According to DFT (r2SCAN), ordered CaZn<sub>2</sub>Ge<sub>1.5</sub>Si<sub>0.5</sub> (P-4m2) has a resistivity times mean free path along worst axis of 122 ×10⁻¹⁶ Ω m².
At the DFT (r2SCAN) level, BaCdAsF (P4/nmm) shows a volume of 23.5 Å³ per atom.
At the r2SCAN with HSE06 band edges level, F on O's site in HfV2O7 (Pa-3) (site 24d at 0.06 0.7 0.41, in the growth that favours it most) (remark: further charges may be stable) shows a formation energy with Fermi level at valence band top (charge +1) of -2.36 eV, a formation energy with Fermi level at valence band top (charge 0) of 0.81 eV and a formation energy with Fermi level at valence band top (charge -1) of 5.88 eV.
According to DFT-PBEsol, Ac<sub>2</sub>SH<sub>4</sub> (R-3m) has an elastic Debye temperature of 309.1 K.
According to hybrid DFT (HSE06), a Te<sub>Ge</sub> center in BaGeTeO<sub>6</sub> (P-6c2) (remark: further charges may be stable) has a transition level above valence band (+2/+1) of 2.95 eV, a transition level below conduction band (+2/+1) of 2.00 eV, a transition level above valence band (+1/0) of 3.02 eV and a transition level below conduction band (+1/0) of 1.93 eV.
According to r2SCAN+U, Ni<sub>2</sub>HTeO<sub>6</sub> (P1) has a nearest neighbours (H–O) of 0.98 Å, a nearest neighbours (Te–O) of 1.87 Å and a nearest neighbours (Ni–O) of 1.89 Å.
At the MS-PBEl level, VSn<sub>2</sub>S<sub>3</sub>Se<sub>3</sub> (R3) (-1.2% biaxial strain in the (0001) plane) shows a density of states within about 0.2 eV of the Fermi level of 0.280 states/eV per atom.
According to DFT (r2SCAN), YScZn4 (F-43m) has an interband ε2 (0.5 eV) of 79, an interband ε2 (0.75 eV) of 74, an interband ε2 (1 eV) of 43, an interband ε2 (1.25 eV) of 28, an interband ε2 (1.5 eV) of 24 and an interband ε2 (2 eV) of 13.
According to DFT (r2SCAN), BaLaAgS<sub>3</sub> (Cmcm) (+1.5% uniaxial strain along [001]) has a volume of 26.6 Å³ per atom.
At the DFT (r2SCAN) level, ordered CaNiGe<sub>0.5</sub>Si<sub>0.5</sub> (P4mm) shows a nearest neighbours (Ni–Si) of 2.33 Å, a nearest neighbours (Ni–Ge) of 2.41 Å and a nearest neighbours (Ca–Ni) of 2.94 Å.
According to r2SCAN+rVV10 shifted to the HSE06 gap, C<sub>13</sub>H<sub>11</sub>ClCuN<sub>3</sub> (Cmc2<sub>1</sub>) has a theoretical onset above band gap of 0.29 eV, an onset of direct absorption at 10 per μm of 3.19 eV, a direct absorption at 589 nm of 0.00 per μm and an efficiency of an ideal solar cell 0.5 μm thick by direct absorption of 8.6 %.
According to DFT (r2SCAN), a (112)-oriented Ca<sub>2</sub>AuGa<sub>7</sub> surface (P4mm) (terminated by 2 Ga over Ca<sub>2</sub>Ga<sub>4</sub>) has a work function of 4.07 eV.
At the r2SCAN+U level, chromium orthoniobate (P2/c) shows an energy above hull of 0.0 meV/atom and a density of 5.42 g/cm³.
According to r2SCAN + SOC, Ti<sub>3</sub>Fe<sub>8</sub>Al (R3m) has a magnetic anisotropy constant of -0.063 MJ/m³, a magnetic anisotropy energy of -0.0077 meV per magnetic atom and a spin magnetisation of 1.06 T.
According to DFT (r2SCAN), Sr<sub>2</sub>Fe<sub>3</sub>O<sub>3</sub>S<sub>2</sub> (Pbam) has a field gradient Vzz (Sr) of 2.93 ×10²¹ V/m², a field gradient's asymmetry (Sr) of 0.54, a quadrupole coupling size (Sr) of 21.6 MHz, a highest NQR line (Sr) of 3.52 MHz, a field gradient Vzz (S) of 2.77 ×10²¹ V/m² and a field gradient's asymmetry (S) of 0.13.
According to DFT (r2SCAN), lead(II) tellurite (P4<sub>1</sub>) (at 300 K) has a cubic forces at classical thermal displacements percent of harmonic of 16, a four phonon percent of heat carrying phonons scattering of 18 and a tunnelling percent of conductivity of 41.
According to hybrid DFT (HSE06), MgInAlO<sub>4</sub> (R3m) (+1% uniaxial strain along [0001]) has a theoretical band gap of 4.27 eV.
According to r2SCAN + SOC, positive charge carriers (holes) in SrYAgTe<sub>2</sub>S (Cmcm) (remark: The undoped crystal's own electrons and holes change the coefficient by 10 μV/K or more up to 10¹⁸ per cm³ at 900 K, and the second set's often at heavier doping and lower temperature too. Those values hang on the gap, and on giving electrons and holes the same relaxation time. r2SCAN usually makes a gap too narrow. HSE06 gives these bands a gap of 1.39 eV) has a Seebeck coefficient at 300 K (doping 1e+18 per cm³) of 435 μV/K, a Seebeck coefficient at 300 K (doping 1e+19 per cm³) of 252 μV/K, a Seebeck coefficient at 300 K (doping 1e+20 per cm³) of 123 μV/K and a Seebeck coefficient at 300 K (doping 1e+21 per cm³) of 25 μV/K.
According to r2SCAN+rVV10, rock-salt NaBr (Fm-3m) (at 300 K) has a median free path (heat carriers) of 18 nm, a median speed (heat carriers) of 1.8 km/s and a median lifetime (heat carriers) of 11 ps.
At the DFT (r2SCAN) level, Sr<sub>2</sub>Ga<sub>2</sub>O<sub>5</sub> (Pbca) (at 300 K) shows a frequency below which heat is carried in 100 nm grains (50%) of 48 cm-1 and a frequency below which heat is carried in 100 nm grains (90%) of 169 cm-1.
At the DFT (r2SCAN) level, ScBe<sub>13</sub> (Fm-3c) shows a states at the Fermi level per eV per atom of its element (Sc 3d) of 0.78.
At the r2SCAN with HSE06 band edges level, an O<sub>P</sub> center in Cu<sub>4</sub>SnP<sub>10</sub> (R3m) (site 9b at 0.16 0.84 0.83, in the growth that favours it most) (remark: further charges may be stable) shows a formation energy with Fermi level in mid gap of 2.02 eV.
At the DFT (r2SCAN) level, a (105)-oriented W<sub>5</sub>B<sub>2</sub>S surface (I4/mcm) (remark: perhaps lowered by a distortion) shows a surface energy of 1.53 J/m².
According to DFT (r2SCAN), Pt<sub>2</sub>NiGe (I4/mcm) has an absorption of a small sphere in water (400 to 700 nm) of 11 μm²/μm³ and an absorption of a small sphere in water (700 to 1350 nm) of 2.2 μm²/μm³.